Simulation summary

Task: estimate the r2SCAN+rVV10 result for aurivilliusite (Hg2OI).
Answer: net spin moment 0.00 μB per atom

Q: What does r²SCAN give for Mn2FeGe in F-43m?
A: The net spin moment is 0.00 μB per atom.

Q: What does PBEsol give for Y2TiAl3 in R-3m, no. 166?
A: The net spin moment is 0.00 μB per atom.

Q: What does r2SCAN+rVV10 give for B1 silver bromide?
A: The net spin moment is 0.00 μB per atom.